DFT results

formula  symmetry  system  theory  remark  result
orthorhombic barium orthosilicate  -  silicon interstitial  r2SCAN with HSE06 band edges  -  (4+/2+) defect level above the top of the valence band 3.12 eV; (4+/2+) defect level below the bottom of the conduction band 3.30 eV; (2+/+) defect level above the top of the valence band 3.65 eV; (2+/+) defect level below the bottom of the conduction band 2.77 eV
rhombohedral Mg3Al2Se6  #146  -  r2SCAN  -  bulk elastic modulus 36 GPa
Sr2InN2  Cmce  -  HSE06  -  calculated energy band gap 0.00 eV
tetragonal HfTiRh4Zn2  #123  -  r2SCAN  -  magnitude of the Ti quadrupole coupling constant 0.591 MHz; frequency of the uppermost Ti NQR line 0.127 MHz; electric field gradient V_zz at Rh 0.30 ×10²¹ V/m²; Rh quadrupolar asymmetry parameter η_Q 0.61
(110) cubic PuRh2 surface  #227  top layer half a layer of Rh, then PuRh, Rh, PuRh, Rh, PuRh, Rh and PuRh  r2SCAN  -  E_surf 1.73 J m⁻²
tetragonal Y2ZrGaN  #123  -  r2SCAN  -  volume 20.0 Å³/atom
monoclinic Ba2InTaS6  #14  -  r2SCAN+rVV10  -  C46 -3.0 GPa
LaPtP  P63/mmc  -  r2SCAN  -  density of states at the Fermi energy 0.28 per eV per atom
monoclinic Sn2Si3Ge3  #6  +2% uniaxial strain along [001]  BEEF-vdW  without LO-TO splitting  highest optical phonon frequency at Γ 367 cm⁻¹
cubic AgSnBi  #216  -  LDA  doubtful: the k-mesh, or the interpolation on it, may be too coarse  density of electronic states g(E) within roughly 0.4 eV on either side of the Fermi level 0.487 states/eV per atom
Ag3AsSe4  P-43m  -2.4% biaxial strain in the (111) plane, other dimensions held  r2SCAN  doubtful  density of electronic states g(E) within roughly 0.2 eV on either side of the Fermi level 0.348 states/eV per atom
Cs2InBiI6  Fm-3m  -  LDA  -  volume 45.0 Å³/atom
La2NiIr  P21/m  -  r2SCAN  -  mean Bader basin volume V_Bader of La 22.7 Å3; mean Bader basin volume V_Bader of Ni 20.4 Å3; mean Bader basin volume V_Bader of Ir 27.9 Å3
monoclinic NaZn2AlSe3S  #8  -  PBEsol  -  average electronic part of the relative permittivity 5.883; static refractive index n(0) averaged over directions 2.425
trigonal BaCuSi2BS7  #144  -  r2SCAN  -  ρ_calc 3.41 g/cm³; energy relative to competing phases 80 meV/atom; atomization energy per atom 4.44 eV per atom
monoclinic ZnH4C4O4 (zinc succinate)  #5  -  r2SCAN  -  wavenumber of the most intense infrared band 1548 cm⁻¹; integrated intensity of the strongest infrared absorption band 1694 km/mol; total IR intensity 4310 km/mol; highest polar LO phonon frequency 3106 cm⁻¹